crystal, space group, functional, result
InZnFe₆H₂, P-6m2, r²SCAN, volume of the conventional unit cell 108.1 Å³; number of formula units Z 1
lead(II) telluride (PbTe), R-3m, r²SCAN, "volume of the conventional unit cell (hexagonal axes, 12 atoms) 471.5 Å³"
Ta11O2, P1, r²SCAN, unit cell volume (Z = 2) 418.6 Å³; volume per atom 16.10 Å³
CsGeB₃O₇, Pna2₁, vdW-DF-cx, volume of the conventional unit cell 655.2 Å³; number of formula units Z 4
AuMg₄O₅, I4/m, MACE-MPA-0 (machine-learned potential), volume of the conventional unit cell (20 atoms) 212.6 Å³
NaCl-type sodium iodide, -, PBEsol, volume of the unit cell 263.1 Å³; number of formula units Z 4; volume per atom 32.89 Å³
Bi₂Pb₄S₅Te₂, R-3m, r2SCAN+rVV10, "unit cell volume (hexagonal axes, Z = 3) 1111 Å³"
Ga3B17N18, Amm2, HSE06, unit cell volume (Z = 2) 1344 Å³
Ti6TaRe2, C2/m, r²SCAN, cell volume V 296.1 Å³; number of atoms in the cell 18
ordered CoAlSi₀.₅Ge₀.₅, Imma, HSE06, unit-cell volume (24 atoms) 328.6 Å³; volume per atom 13.69 Å³
Ga₂CuSc, Cmcm, LDA, cell volume 241.8 Å³; number of formula units Z 4
Rh₂NiMg₃, Cmmm, r²SCAN, unit cell volume 172.7 Å³; number of atoms in the cell 12
GeHfO₄, P-6m2, r²SCAN, cell volume (12 atoms) 301.8 Å³
TaZrC₂, R-3m, PBEsol, volume of the unit cell (hexagonal axes) 141.2 Å³; number of atoms in the cell 12; volume per atom 11.76 Å³
Nb3ZrBi2P2, P3m1, HSE06, cell volume (8 atoms) 158.5 Å³
RuSeS, P2₁3, HSE06+D3, unit cell volume (Z = 4) 185.6 Å³
Ta₂Si₂CN₄, P-6m2, r2SCAN+rVV10, unit-cell volume (Z = 1) 101.9 Å³
ordered Zn₀.₅Hg₀.₅Se₀.₅Te₀.₅, P3m1, PBEsol, cell volume (8 atoms) 226.1 Å³
Bi₃Ni₂Fe₂Zr₄Sb, C2, r²SCAN, volume of the unit cell 472.1 Å³; number of formula units Z 2; volume per atom 19.67 Å³
Ga₆Sr₄O₁₂S, I-43m, SevenNet-l3i5+D3(BJ) (machine-learned potential), volume of the conventional unit cell 861.2 Å³; number of atoms in the cell 46; volume per atom 18.72 Å³
Ni₃Pt₆WMo₂, Cmmm, r2SCAN+rVV10, unit-cell volume (24 atoms) 334.5 Å³
Cu₂Eu₃Se₄, P3, r²SCAN, cell volume 452.2 Å³; number of formula units Z 2
ordered NaAgSe₀.₅Te₀.₂₅S₀.₂₅, I4mm, LDA, volume of the conventional unit cell 495.1 Å³; number of atoms in the cell 24
MoCa₃O₆, P2₁/c, r2SCANh, unit cell volume (20 atoms) 254.0 Å³